r2SCAN+rVV10 run on P2SeS2 in C2 finished: volume of the unit cell = 477.0 Å³, number of atoms in the cell = 20
r2SCAN run on Ti2WMoSi4 in Pmm2 finished: volume of the unit cell = 117.0 Å³, number of atoms in the cell = 8